First-principles data

At the MACE-MPA-0+D3(BJ) (machine-learned potential) level, EuH₂ (space group Pnma, #62) shows a volume of the unit cell (12 atoms) of 154.6 Å³.
At the PBEsol level, NbPtAu (space group Imm2, #44) shows a volume of the unit cell (Z = 2) of 96.78 Å³ and a volume per atom of 16.13 Å³.
At the PBEsol level, Pt₃Ni₂ (space group C2/m, #12) shows a volume of the unit cell (Z = 2) of 133.4 Å³ and a volume per atom of 13.34 Å³.
At the HSE06 level, NaInTe₂ (space group I4/mcm, #140) shows a volume of the unit cell of 505.6 Å³ and a number of formula units Z of 4.
At the r2SCAN level, SmThB₄C₄ (space group P4/m, #83) shows a volume of the unit cell (Z = 1) of 109.6 Å³.
According to r2SCAN+D3(BJ)-ATM, In₂Ga₂PAs₃ (space group P3m1, #156) has a volume of the unit cell of 197.0 Å³ and a number of formula units Z of 1.
At the PBE level, MgCl₂ (space group R3̄m, #166) shows a volume of the unit cell (hexagonal axes) of 238.0 Å³, a number of formula units Z of 3 and a volume per atom of 26.45 Å³.
At the PET-OMat-S+D3(BJ) (machine-learned potential) level, GaSI (space group Pmn21) shows a volume of the unit cell of 172.6 Å³, a number of atoms in the cell of 6 and a volume per atom of 28.77 Å³.